Calculated properties

Within PET-OMat-S (machine-learned potential), BeGeSb2 in I-42d, tetragonal is found to have a volume of the unit cell (16 atoms) of 416.9 Å³ and a volume per atom of 26.05 Å³.
Within GGA-PBE, GeZrTiO6 in P3m1, trigonal is found to have a unit cell volume of 90.58 Å³ and a number of formula units Z of 1.